First-principles data

NiVZr2 (P4/mmm) was studied in r2SCAN, where its maximum spin moment within an atomic sphere equals 2.20 μB.

Within r2SCAN+U, CrAlCa2O5 (Ima2) is found to have a maximum spin moment within an atomic sphere of 2.35 μB, an average spin splitting in the highest 1 eV of occupied states of 0.003 eV, an average spin splitting within 1 eV above the conduction band minimum of 0.026 eV and an energy of the lowest competing magnetic order relative to the lowest altermagnetic order of 0.3 meV per magnetic atom.

UCs2SCl5 (I4mm) was studied in r2SCAN+U, where its maximum spin moment within an atomic sphere equals 1.14 μB.

AgNi(SO4)2 (P-1) was studied in r2SCAN+U, where its maximum spin moment within an atomic sphere equals 1.72 μB.